DFT results

BaPbWO6 (P312) / PET-MAD-S 1.6 (machine-learned potential) (remark: without LO-TO splitting) / highest-frequency Γ mode without LO–TO splitting 767 cm^-1
Ti2MnIr (P4/mmm) / r²SCAN / volume-specific absorption cross-section σ_abs/V of a small sphere in H₂O (400–700 nm) 7.7 μm²/μm³ / volume-specific absorption cross-section σ_abs/V of a small sphere in H₂O (700–1350 nm) 2.5 μm²/μm³
Sc4In3Sn (Pmm2) / r²SCAN / closest In–In contact distance 2.87 angstrom / closest In–Sn contact distance 2.90 angstrom / closest Sc–In contact distance 2.96 angstrom / closest Sc–Sn contact distance 2.97 angstrom
La3B2N3 (P2/m) / r²SCAN / free-carrier plasma energy without interband screening 3.46 eV / lowest principal unscreened plasma frequency 2.54 eV / lowest plasmon energy 12.64 eV / αs (opaque sample) 61 % / daylight transmittance of a 10 nm film 50 % / width of the hyperbolic frequency range 0.25 eV
BaAs3 (C2/m) / optB86b-vdW / volume per atom 27.2 Å³ per atom
Lu2OsAg (Fm-3m) / r²SCAN / electron occupation of the 5d subshell per lutetium atom 2.2 / EF-referenced center of mass of the occupied Lu 5d partial DOS -2.44 eV / electron occupation of the 4f subshell per lutetium atom 14 / EF-referenced center of mass of the occupied Lu 4f partial DOS -4.51 eV / electron occupation of the 5d subshell per osmium atom 7.3 / EF-referenced center of mass of the occupied Os 5d partial DOS -1.81 eV
AgCuZnSnSe4 (I-4), Mg on Cu's site, in the growth that favours it most / r2SCAN+rVV10 with HSE06 band edges / formation energy ΔEf with the Fermi level at the center of the bandgap 0.26 eV
YU2O7 (R-3m) / r²SCAN / largest atom-resolved magnetic moment 0.80 μ_B / magnetization 0.09 T
LiBeAs (P4/nmm), (101) surface, ending in Li over Be / r²SCAN / outward shift δz of outer Li atoms with respect to mid-slab -0.31 angstrom
K2NpI6 (R-3) / r2SCAN+rVV10 / mean K Bader volume 24.4 Å³ / mean Np Bader volume 21.1 Å³ / mean I Bader volume 53.5 Å³
Cs4Bi2CdCl12 (R-3m) / r2SCAN+rVV10 and r2SCAN / valence-band Fröhlich constant 6.35 / effective LO phonon energy ħω_LO 21 meV
C14H11BrO2S (P21) / r2SCAN+rVV10 / elastic tensor component C46 -0.9 GPa
CsSc2Te2 (I4/mmm) / r²SCAN (remark: the magnetic order is undecided) / largest atom-resolved magnetic moment 0.84 μ_B / magnetization 0.20 T / magnitude of the spin polarisation P at the Fermi energy 93 % / E(lowest non-FM order) − E(FM) 2 meV per magnetic atom
orthorhombic La3TaO7(001) covered by rutile-type IrO2(100) / r2SCAN+rVV10 / shortest nearest-neighbor distance across the interface 1.99 angstrom / interfacial dipole energy 0.56 eV
RuTeSe (P21/c) / r²SCAN / electron occupation of the 4d subshell per ruthenium atom 7.4 / VBM-referenced center of mass of the occupied Ru 4d partial DOS -2.17 eV / electron occupation of the 5s subshell per tellurium atom 1.7 / VBM-referenced center of mass of the occupied Te 5s partial DOS -11.90 eV / electron occupation of the 5p subshell per tellurium atom 3.9 / VBM-referenced center of mass of the occupied Te 5p partial DOS -3.93 eV
Ni4InSb12 (Im-3) / r²SCAN / closest Ni–Sb contact distance 2.59 angstrom / closest In–Sb contact distance 3.45 angstrom